Within an optimally tuned hybrid (PBE-based), the barium titanium oxide Ba₂Ti₃O₈ (space group Pmmn) is found to have a tuned short-range exact-exchange admixture of 23.4 % and a ⟨r²⟩ − ⟨r⟩² of the Wannier function used for tuning of 1.38 Å². Within an optimally tuned hybrid (PBE-based), In6WO12 (space group R-3) is found to have a tuned short-range exact-exchange admixture of 20.7 % and a ⟨r²⟩ − ⟨r⟩² of the Wannier function used for tuning of 1.21 Å².